Computed values

compound & space group & case & functional & remark & result \\
\hline
Nb$_4$Ti$_2$Si$_3$C$_3$ & C2/c, no. 15 & - & r²SCAN & - & electrons per atom (filled shells, Ti 3d) 2.9; band centre from the Fermi level (filled shells, Ti 3d) -2.83 eV; electrons per atom (filled shells, Nb 4d) 4.2; band centre from the Fermi level (filled shells, Nb 4d) -3.43 eV; electrons per atom (filled shells, Si 3p) 2.8; band centre from the Fermi level (filled shells, Si 3p) -3.43 eV \\
SrBaTe$_2$O$_8$ & P$\bar{3}$m1, no. 164 & - & HSE & - & energy of formation -1.72 eV/atom \\
AlCaLa$_2$ & P4mm, no. 99 & - & HSE & doubtful & density of states within about 0.2 eV of the Fermi level 0.669 states/eV per atom \\
2-MnP4 & P-1 & (010) surface, ending in P over P and Mn, from the bulk band edges & r²SCAN & - & surface electron affinity 4.69 eV \\
C$_6$H$_{18}$N$_8$O$_6$S$_2$ & P$\bar{1}$, no. 2 & - & r²SCAN+rVV10 shifted to the HSE06 gap & - & onset of direct absorption at 1 per μm 4.43 eV; calculated onset above band gap 0.19 eV; onset of direct absorption at 10 per μm 4.55 eV; direct absorption at 589 nm 0.00 per μm; efficiency of an ideal solar cell 0.5 μm thick by direct absorption 0.0 % \\
Zn$_2$Pt$_5$Pd$_4$ & C2/m, no. 12 & - & r²SCAN & - & interband ε2 (3 eV) 12; interband ε2 (5 eV) 5.0 \\
TiTaMoRu & F-43m & - & r²SCAN & - & unscreened plasma energy of free electrons 5.84 eV; lowest plasmon 10.89 eV; sunlight absorbed by an opaque piece 38 %; daylight through a 10 nm film 14 %; mean interband ε2 from 800 to 2500 nm 32 \\
Fe$_3$MnZr$_2$ & R$\bar{3}$m, no. 166 & (11$\bar{2}$6) face & r²SCAN & - & work function 3.67 eV \\
KMnCl3 & Pm-3m & -2% biaxial strain in the (111) plane & SCAN+rVV10 & - & calculated band gap 3.78 eV \\
AgLi$_2$BrCl$_2$ & Cmc2$_1$, no. 36 & - & HSE & - & calculated least direct gap 4.63 eV; calculated band gap with spin-orbit coupling 4.38 eV \\
Pd8As & I4/mmm & - & r²SCAN & elastically unstable & density 11.4 g/cm³ \\
NpCu$_2$Ba$_2$Se$_5$ & C2/m, no. 12 & - & r²SCAN+rVV10 & - & field gradient Vzz (Ba) 5.44 ×10²¹ V/m²; field gradient's asymmetry (Ba) 0.67; quadrupole coupling size (Ba) 31.1 MHz; highest NQR line (Ba) 16.6 MHz; field gradient Vzz (Cu) 1.67 ×10²¹ V/m²; field gradient's asymmetry (Cu) 0.26 \\
Nb$_2$Hf$_3$Ge$_3$ & P6$_3$/mcm, no. 193 & - & r²SCAN & - & electrons per atom (filled shells, Ge 4p) 3.0; band centre from the Fermi level (filled shells, Ge 4p) -3.57 eV \\
α-gallia & - & point defect $\mathrm{W_{Ga}}$, 1 in 16 & r²SCAN & - & lattice constant a 5.019 Å; lattice constant c 13.50 Å; mean distance from the doped site to its 6 nearest neighbours 2.092 Å; change in volume per atom 1.874 % \\
Sc$_{0.75}$Fe$_{0.25}$F$_3$ & R$\bar{3}$c, no. 167 & random-alloy phase & HSE & - & calculated band gap 5.66 eV \\
Pt$_2$CaSi$_2$ & I4/mmm, no. 139 & - & r²SCAN & - & field gradient Vzz (Ca) -0.85 ×10²¹ V/m²; field gradient's asymmetry (Ca) 0.00; quadrupole coupling size (Ca) 0.839 MHz; highest NQR line (Ca) 0.180 MHz; field gradient's asymmetry (Si) 0.00 \\
AgTeCl$_6$ & C2/m, no. 12 & - & r²SCAN+rVV10 & - & states at Fermi level with spin-orbit coupling 0.36 per eV per atom \\
BaHfB$_2$O$_6$ & R$\bar{3}$, no. 148 & temperature: 300 & r²SCAN & - & lattice thermal conductivity along c at 300 K by the Boltzmann equation in r2SCAN 1.31 W/(m K) \\
CaBiFe2O6 & R3 & - & r²SCAN+U & - & shear modulus 65.4 GPa; Young's modulus 170 GPa; Poisson ratio 0.30; density 6.34 g/cm³; hydrostatic bulk modulus 136 GPa; universal anisotropy index 0.30 \\
PbCdCa & P$\bar{6}$2m, no. 189 & - & HSE06 + spin-orbit coupling & - & undoped Seebeck coefficient (a, 300 K) -32 μV/K; undoped Seebeck coefficient (a, 600 K) -53 μV/K; undoped Seebeck coefficient (a, 900 K) -62 μV/K; undoped Seebeck coefficient (c, 300 K) -22 μV/K; undoped Seebeck coefficient (c, 600 K) -38 μV/K; undoped Seebeck coefficient (c, 900 K) -48 μV/K \\
melt-quenched amorphous S$_{84}$As$_{16}$ & - & - & r²SCAN+rVV10 & a learned potential made the glass & density 2.37 g/cm³ \\
P4/nmm BaHfN2(001) on Pmn21 Te2SO7(010) & - & - & r²SCAN+rVV10 with HSE06 band edges & - & valence offset (film less substrate) 2.13 eV; conduction offset (film less substrate) -0.55 eV \\
AuY$_4$C$_2$S & P$\bar{6}$m2, no. 187 & - & r²SCAN & - & bulk modulus 102 GPa \\
Ga$_5$As$_3$Se$_3$ & Cm, no. 8 & - & r²SCAN & - & density 5.13 g/cm³; energy above competing phases 14 meV/atom; cohesive energy 3.32 eV/atom \\